We ran DFT-r2SCAN on Gd6MoO12 [R-3, No. 148] and found that its CV,m at 50 K is 74 J/(mol K), its CV,m at 100 K is 177 J/(mol K), its CV,m at 200 K is 315 J/(mol K), its CV,m at 298 K is 384 J/(mol K), its CV,m at 600 K is 446 J/(mol K) and its CV,m at 1000 K is 464 J/(mol K).

We ran DFT-r2SCAN on Sr6Sc2Al4O15 [C2] and found that its CV,m at 50 K is 92 J/(mol K), its CV,m at 100 K is 240 J/(mol K), its CV,m at 200 K is 421 J/(mol K), its CV,m at 298 K is 516 J/(mol K), its CV,m at 600 K is 621 J/(mol K) and its CV,m at 1000 K is 653 J/(mol K).

When Ge3La2Zn6 [P-62m, No. 189] is calculated with DFT-r2SCAN, the CV,m at 50 K is 104 J/(mol K), the CV,m at 100 K is 199 J/(mol K), the CV,m at 200 K is 251 J/(mol K), the CV,m at 298 K is 264 J/(mol K), the CV,m at 600 K is 272 J/(mol K) and the CV,m at 1000 K is 274 J/(mol K).

When Cr2GaO6Sc [R3, No. 146] is calculated with r²SCAN+U, the CV,m at 50 K is 11 J/(mol K), the CV,m at 100 K is 52 J/(mol K), the CV,m at 200 K is 135 J/(mol K), the CV,m at 298 K is 182 J/(mol K), the CV,m at 600 K is 229 J/(mol K) and the CV,m at 1000 K is 242 J/(mol K).

When MgMnMo2N4 [P2/c, No. 13] is calculated with DFT-r2SCAN, the CV,m at 50 K is 9.6 J/(mol K), the CV,m at 100 K is 41.6 J/(mol K), the CV,m at 200 K is 103.2 J/(mol K), the CV,m at 298 K is 141.6 J/(mol K), the CV,m at 600 K is 181.6 J/(mol K) and the CV,m at 1000 K is 192.8 J/(mol K).

When I3MgRb [Pnma, No. 62] is calculated with r²SCAN+rVV10, the CV,m at 50 K is 76.0 J/(mol K), the CV,m at 100 K is 105.0 J/(mol K), the CV,m at 200 K is 118.5 J/(mol K), the CV,m at 298 K is 122.0 J/(mol K), the CV,m at 600 K is 124.0 J/(mol K) and the CV,m at 1000 K is 124.5 J/(mol K).

We ran r²SCAN+rVV10 on ClH2LuO2 [P21/m, No. 11] and found that its CV,m at 50 K is 18.0 J/(mol K), its CV,m at 100 K is 43.8 J/(mol K), its CV,m at 200 K is 78.0 J/(mol K), its CV,m at 298 K is 97.8 J/(mol K), its CV,m at 600 K is 121.2 J/(mol K) and its CV,m at 1000 K is 130.8 J/(mol K).

We ran r²SCAN+rVV10 on C6FeKN3O3 [R-3, No. 148] and found that its CV,m at 50 K is 77 J/(mol K), its CV,m at 100 K is 130 J/(mol K), its CV,m at 200 K is 202 J/(mol K), its CV,m at 298 K is 242 J/(mol K), its CV,m at 600 K is 290 J/(mol K) and its CV,m at 1000 K is 316 J/(mol K).

We ran r²SCAN+U on AlCoFeO4 [P4122, No. 91] and found that its CV,m at 50 K is 9.8 J/(mol K), its CV,m at 100 K is 37.8 J/(mol K), its CV,m at 200 K is 94.5 J/(mol K), its CV,m at 298 K is 126.7 J/(mol K), its CV,m at 600 K is 160.3 J/(mol K) and its CV,m at 1000 K is 169.4 J/(mol K).

When Bi2Ca4Te [I-42d, No. 122] is calculated with r²SCAN+rVV10, the CV,m at 50 K is 79.1 J/(mol K), the CV,m at 100 K is 134.4 J/(mol K), the CV,m at 200 K is 162.4 J/(mol K), the CV,m at 298 K is 168.7 J/(mol K), the CV,m at 600 K is 172.9 J/(mol K) and the CV,m at 1000 K is 174.3 J/(mol K).

We ran DFT-r2SCAN on Mg2HfZrN4 [P2/m] and found that its CV,m at 50 K is 16.0 J/(mol K), its CV,m at 100 K is 52.8 J/(mol K), its CV,m at 200 K is 116.8 J/(mol K), its CV,m at 298 K is 152.0 J/(mol K), its CV,m at 600 K is 184.8 J/(mol K) and its CV,m at 1000 K is 194.4 J/(mol K).

We ran r²SCAN+rVV10 on Cs2TeI6 [Fm-3m] and found that its CV,m at 50 K is 166.5 J/(mol K), its CV,m at 100 K is 204.3 J/(mol K), its CV,m at 200 K is 218.7 J/(mol K), its CV,m at 298 K is 222.3 J/(mol K), its CV,m at 600 K is 224.1 J/(mol K) and its CV,m at 1000 K is 224.1 J/(mol K).